We ran r²SCAN on tetragonal CrFeNi$_2$ (I$\bar{4}$m2, #119) and found that its unscreened plasma energy of free electrons is 4.12 eV, its least unscreened plasma energy over polarisations is 3.76 eV, its lowest plasmon is 11.69 eV, its plasmonic quality −ε1/ε2 at 633 nm is 0.07, its sunlight absorbed by an opaque piece is 37 % and its daylight through a 10 nm film is 12 %.

We ran r²SCAN on LiCuPa2S5 (Cmc21) and found that its electron mass (along c) is 0.92 m_e, its electron mass (along a) is 0.95 m_e and its electron mass (along b) is 2.2 m_e.

When rhombohedral HfSn$_3$S$_7$Se (R3m, #160) is calculated with SCAN (remark: doubtful: it includes the strain energy of another functional's geometry), the formation energy is -0.72 eV/atom.

We ran r2SCAN+rVV10 on monoclinic Sr$_2$Mg$_2$Sb$_3$ (C2/m, #12) (600 K) and found that its frequency below which heat is carried in 100 nm grains (50%) is 47 cm-1 and its frequency below which heat is carried in 100 nm grains (90%) is 94 cm-1.

When monoclinic BaP$_3$ (C2/m, #12) is calculated with r²SCAN, the computed band gap is 0.14 eV.

When orthorhombic Ta$_3$AlC (Cmcm, #63) is calculated with PET-OMAD-S (machine-learned potential), the bulk modulus is 193 GPa.

When LiMn4Ru2Pt4Cu (P4/mmm) is calculated with r²SCAN, the shear modulus is 76 GPa and the Young's modulus is 198 GPa.

We ran HSE on monoclinic Sr$_2$PtScO$_6$ (C2/m, #12) and found that its sizes of the largest moments within atomic spheres (Pt) is 0.38 μB and its sizes of the largest moments within atomic spheres (O) is 0.12 μB.